Computed values

r2SCAN gives LiTaFeGe in F-43m a cell volume V of 200.8 Å³ and a number of formula units Z of 4.

PBEsol gives CoFe in Imma a volume of the unit cell (16 atoms) of 170.5 Å³.

r2SCAN+rVV10 gives Mg3ZrHg5 in P4/mmm a volume of the unit cell (Z = 2) of 369.0 Å³.

optB88-vdW predicts that KPd2H in Fd-3m has a unit cell volume of 561.2 Å³ and a number of atoms in the cell of 32.

PBEsol predicts that Sr2Au2MgO2Se2 in I4/mmm has a volume of the conventional unit cell (18 atoms) of 320.4 Å³.

r2SCAN predicts that Sc6In2ON in Fm-3m has a unit-cell volume (Z = 4) of 702.4 Å³.

PBEsol gives LaCu4In in F-43m a volume of the conventional unit cell (24 atoms) of 388.3 Å³.

PBEsol gives Si2CGe in Cm a unit cell volume (16 atoms) of 238.2 Å³.

MEAM (force field) gives L10 FePt a unit-cell volume of 26.67 Å³, a number of atoms in the cell of 2 and a volume per atom of 13.34 Å³.

PBEsol predicts that HgSbTe2 in Amm2 has a volume of the unit cell of 230.4 Å³ and a number of atoms in the cell of 8.

EAM (force field) predicts that Ta2AlCo5 in C222 has a conventional cell volume (16 atoms) of 207.9 Å³.

LDA predicts that Y2SSe2 in C2/m has a unit cell volume of 512.9 Å³ and a number of formula units Z of 4.